First-principles data

RhMo [P4/mmm]
functional: DFT-r2SCAN
imaginary part of the interband dielectric function at 3 eV: 29
imaginary part of the interband dielectric function at 5 eV: 11

Ba2CaTeO6, (110) film, about 12 Å thick, with Se for the outermost O
functional: DFT-PBEsol
valence band maximum below the vacuum level: 4.83 eV

NaSbTe2 [R-3m]
functional: RPA on RPBE's orbitals, for r²SCAN+rVV10's lowest face
surface energy γ (RPA): 0.29 J m-2

Nb2HfSb [Cmcm]
functional: DFT-r2SCAN
magnitude of the Sb quadrupole coupling constant: 28.4 MHz
Sb NQR frequency ν_NQR (highest line): 7.66 MHz

amorphous Se77Si23
functional: r²SCAN+rVV10
remark: a learned potential made the glass
ρ: 3.57 g cm⁻³

VWS2Se2 [P-6m2]
functional: rVV10
ΔHf: -0.72 eV atom⁻¹

Ge2ClF5 [I4mm]
functional: DFT-HSE06
conduction-band effective mass: 0.53 mₑ

SnMnAg2S4 [I-42m], calculated at 300 K
functional: DFT-r2SCAN
a-axis lattice thermal conductivity: 1.1 W/(m K)
κL,b: 1.1 W/(m K)
lattice thermal conductivity κl in the c direction: 0.68 W/(m K)

BiMnBaF [P4/nmm]
functional: r²SCAN+rVV10
mean vibrational wavenumber of the Ba sublattice: 94 cm^-1
mean vibrational wavenumber of the Mn sublattice: 149 cm^-1
mean vibrational wavenumber of the Bi sublattice: 80 cm^-1
mean vibrational wavenumber of the F sublattice: 215 cm^-1

YLaSr2 [P4mm]
functional: DFT-r2SCAN
imaginary part of the interband dielectric function at 0.5 eV: 51
imaginary part of the interband dielectric function at 0.75 eV: 42
imaginary part of the interband dielectric function at 1 eV: 34
imaginary part of the interband dielectric function at 1.25 eV: 27
imaginary part of the interband dielectric function at 1.5 eV: 20
imaginary part of the interband dielectric function at 2 eV: 14

C4H12F2Ga2N2O8P2 [P-1]
functional: r²SCAN+rVV10
conduction-band effective mass: 0.72 mₑ

InNiNb [F-43m]
functional: DFT-r2SCAN
r²SCAN bandgap excluding SOC: 0.26 eV

hexagonal Ti3SiC2(0001)/cubic Ar(100) contact
functional: r²SCAN+rVV10 with HSE06 band edges
remark: this method failed a lab check: a barrier's change between two metals on one substrate
Schottky barrier Φn: 4.38 eV
Schottky barrier Φp: 6.03 eV

Ir3U3Sb4 [I-43d], Vac_Sb×, under antimony-rich conditions
functional: DFT-r2SCAN
remark: Another defect let the crystal relax to a form that is 4 meV per atom lower, so the crystal may be unstable, though in a metal so small a gain may come from the sampling of k-points
E_form: 2.34 eV

stannite-type CuMn2InSe4 [I-42m], -1.5% biaxial strain in the (001) plane
functional: PBEsol+DMFT
largest long-lived d-shell local moment in the paramagnetic state: 4.804 μ_B
max. instantaneous d moment: 4.825 μ_B

Na2BaTiO4 [I-42m]
functional: DFT-r2SCAN
number of electrons in occupied 5p states per Ba atom: 5.9
occupied Ba 5p band centre relative to the VBM: -10.62 eV
number of electrons in occupied 3d states per Ti atom: 2.1
occupied Ti 3d band centre relative to the VBM: -1.81 eV
number of electrons in occupied 2p states per O atom: 5.1
occupied O 2p band centre relative to the VBM: -1.16 eV

IrTlNa2Cl8 [P2/m]
functional: r²SCAN+rVV10
mh at 7° to [001]: 2.0 mₑ
hole effective mass at 7 degrees from the direction perpendicular to the bc plane: 7.0 mₑ

Pd2Sc5 [Cccm]
functional: DFT-r2SCAN
principal EFG component Vzz at the Pd site: 11.2 ×10²¹ V/m²
electric field gradient asymmetry η at the palladium nucleus: 0.67
magnitude of the Pd quadrupole coupling constant: 178 MHz
Pd NQR frequency ν_NQR (highest line): 49.9 MHz

Cu2LaCa2Ge2 [R-3m]
functional: r²SCAN+rVV10
resistivity × MFP, worst axis: 28.5 ×10⁻¹⁶ Ω m²

V6AlGe [Pm-3]
functional: DFT-r2SCAN
number of electrons in occupied 3d states per V atom: 4.0
DOS-weighted average of E − EF over occupied V 3d states: -1.44 eV
number of electrons in occupied 3p states per Al atom: 2.6
DOS-weighted average of E − EF over occupied Al 3p states: -2.61 eV
number of electrons in occupied 4s states per Ge atom: 1.3
DOS-weighted average of E − EF over occupied Ge 4s states: -9.58 eV

Ag2PdMg5 [Pbam]
functional: DFT-r2SCAN
rigidity modulus: 20.2 GPa
Young's modulus (Y): 54.8 GPa
Poisson ratio (ν): 0.36
mass density: 5.02 g cm⁻³
bulk modulus under hydrostatic loading: 64.7 GPa
AU: 8.2

Ga2Na2S3Se [R3m], cell parameters taken from In2Ga2S3Se
functional: HSE06+D3(BJ)
calculated bandgap: 0.00 eV

Ga2AuCu4 [Immm]
functional: DFT-r2SCAN
elastic tensor component C44: 44.5 GPa
elastic tensor component C55: 53.3 GPa
elastic tensor component C66: 52.4 GPa

NaTl3Se2O6 [P-3m1]
functional: r²SCAN shifted to the HSE06 gap
E_onset (direct absorption, α = 1/μm): 4.26 eV
calculated offset of the absorption onset above the band gap: 0.25 eV
E_onset (direct absorption, α = 10/μm): 4.38 eV
absorption coefficient at 589 nm from direct transitions: 0.00 per μm
theoretical maximum power conversion efficiency of a 0.5 μm thick solar cell from direct absorption: 0.0 %

CeKP4O12 [P21]
functional: r²SCAN+U
ΔHf: -2.76 eV atom⁻¹

AlIr4Ta3 [P4/mmm]
functional: DFT-r2SCAN
volume-specific absorption cross-section σ_abs/V of a small sphere in H₂O (400–700 nm): 9.5 μm²/μm³
volume-specific absorption cross-section σ_abs/V of a small sphere in H₂O (700–1350 nm): 8.4 μm²/μm³

SnCu2BaSeS3 [P1]
functional: r²SCAN and r²SCAN+rVV10
remark: signs depend on the cell's orientation
r51: -3.17 pm/V
r13: -2.43 pm/V
r52: -1.32 pm/V
r33: 1.28 pm/V
r63: -1.28 pm/V
r41: -0.85 pm/V

anti-ReO3 copper nitride, (110) in-plane biaxial strain of +2.4%, no out-of-plane cell relaxation
functional: HISS
calculated minimum direct band gap: 2.158 eV
elastic strain energy: 12.60 meV per atom
average of the two in-plane principal stresses (tension taken as positive): 5.745 GPa
observed: Cu3N (Pm-3m): smallest direct gap 2.15 eV (film, direct, activated reactive evaporation)

IrYb6O12 [R-3]
functional: DFT-r2SCAN
closest Ir–O contact distance: 1.95 Å
closest Yb–O contact distance: 2.15 Å

PdIr2Co [R-3m]
functional: DFT-r2SCAN
principal EFG component Vzz at the Co site: -3.95 ×10²¹ V/m²
electric field gradient asymmetry η at the cobalt nucleus: 0.00
magnitude of the Co quadrupole coupling constant: 40.1 MHz
Co NQR frequency ν_NQR (highest line): 8.59 MHz
principal EFG component Vzz at the Pd site: 2.95 ×10²¹ V/m²
electric field gradient asymmetry η at the palladium nucleus: 0.00

NiCu [C2/m]
functional: DFT-r2SCAN
K0: 191 GPa

CoYSb2 [P4/nmm], (101) slab, 7.8 Å thick film
functional: HSEsol
remark: doubtful
work function: 4.37 eV